## InCr5S8 in No. 12
DFT-r2SCAN results
remark: has imaginary modes
most imaginary phonon frequency: -45 cm-1
highest phonon frequency: 389 cm-1
highest longitudinal phonon frequency at gamma: 384 cm-1

## CsAlMo2O8 in P-3m1
DFT-r2SCAN results
remark: has imaginary modes
most imaginary phonon frequency: -37 cm-1
highest phonon frequency: 1026 cm-1